Calculated properties

## hexagonal Ag3Hg3Sn4O12 (P-62m)
r2SCAN results
total spin moment: 0.00 μB/formula unit